First-principles data

Task: estimate the DFT-HSE06 result for a fluorine-on-nitrogen antisite defect (FN) in NH$_{4}$CsF$_{2}$ (Pnma) (remark: further charges may be stable).
Answer: (0/+2) CTL above the VBM 4.45 eV and (0/+2) CTL below the CBM 3.27 eV

Task: estimate the PBE0 result for antifluorite Mg2Ge (Fm-3m) (on the r2SCAN structure).
Answer: calculated band gap 1.11 eV
In experiments on it, the band gap is 0.57 eV (0 K, indirect).